Simulation summary

YHfAg6 (space group Pmm2) was studied in r2SCAN, where its worst-axis resistivity scaling figure of merit ρ0 × λ equals 23.5 ×10⁻¹⁶ Ω m². Within r2SCAN, Ag2La2Si3 (space group Cmcm, #63) is found to have a volume-specific absorption cross-section σ_abs/V of a small sphere in H₂O (400–700 nm) of 13 μm²/μm³ and a volume-specific absorption cross-section σ_abs/V of a small sphere in H₂O (700–1350 nm) of 4.9 μm²/μm³. AlMn4Ta3 (space group P4/mmm, #123) was studied in r2SCAN, where its Ta 5d PDOS at EF (states/eV/Ta atom) equals 0.28, its Mn 3d PDOS at EF (states/eV/Mn atom) equals 0.31 and its Al 3p PDOS at EF (states/eV/Al atom) equals 0.17. BeMo4B3 (space group Pmm2, #25) was studied in r2SCAN, where its mean Bader effective charge QB of Mo equals 0.49 e, its mean Bader effective charge QB of Be equals 1.30 e and its mean Bader effective charge QB of B equals -1.08 e. Holes in BaCeO3 (space group Imma) was studied in r2SCAN + SOC, where its maximum PF/τ at 300 K equals 12 ×10¹⁰ W/(m K² s), its maximum PF/τ at 600 K equals 33 ×10¹⁰ W/(m K² s) and its maximum PF/τ at 900 K equals 49 ×10¹⁰ W/(m K² s). Bi2Mg2RbK (space group P4mm, #99) was studied in PET-OMat-S (machine-learned potential), where its lowest zone-center optical phonon frequency (negative if imaginary) equals 49.75 1/cm, its lattice thermal conductivity (κxx + κyy + κzz)/3 at 300 K equals 1.441 W/mK, its 300 K lattice thermal conductivity (LTC) transverse to the c axis equals 1.879 W/mK, its lattice thermal conductivity parallel to c (300 K) equals 0.566 W/mK and its directionally averaged lattice thermal conductivity at 300 K without isotope scattering equals 1.456 W/mK. Within r2SCAN+rVV10, BiMgBaSb (space group I4/mmm, #139) is found to have a density of states at the Fermi energy of 0.16 per eV per atom. Within r2SCAN, Ga2AgMg2 (space group P4/mbm, #127) is found to have a reflectance dip wavelength of 620 nm and a reflectance at the local minimum of the reflection spectrum of 56 %. Nb6Si (space group C2/m, #12) was studied in r2SCAN, where its cell volume per atom equals 17.6 Å^3/atom. Sn4GeTe5 (space group I4/mmm) (+3% uniaxial strain along [001]) was studied in HSE06, where its theoretical minimum direct energy gap equals 0.335 eV. ordered Zr0.5Ti0.5Pd7 (space group P4/mmm, #123) was studied in r2SCAN, where its Re(ε) at 633 nm equals -4.0 and its imaginary relative permittivity (2nk) at 633 nm equals 29. Tl3La2DySe6 (space group C2/m) was studied in r2SCAN+rVV10, where its cell volume per atom equals 30.6 Å^3/atom. Nb3Al5 (space group Pmmm) was studied in HSE03, where its theoretical bandgap energy equals 0.00 eV. Within r2SCAN+rVV10, Ru2Rb4OCl10 (space group I4/mmm, #139) is found to have an average QTAIM atomic volume of Rb of 25.9 Å^3, an average QTAIM atomic volume of Ru of 12.3 Å^3, an average QTAIM atomic volume of O of 12.1 Å^3 and an average QTAIM atomic volume of Cl of 29.4 Å^3. AlInS3 (space group P21/m, #11) was studied in r2SCAN + SOC, where its spin-orbit-induced spin splitting in the valence band equals 0.00 meV, its spin-splitting parameter α of the valence band equals 0.00 eV Å, its conduction-electron spin splitting equals 0.00 meV and its spin-splitting strength α in the conduction band equals 0.00 eV Å. Sn2Sr6O (space group P21/c, #14) was studied in HSE06, where its theoretical bandgap energy equals 0.47 eV.